## Hf3PtSe8 [P1], P1-type ordering
BEEF-vdW results
remark: doubtful: it includes the strain energy of another functional's geometry
E − E(C2/m ordering): 22.23 meV per atom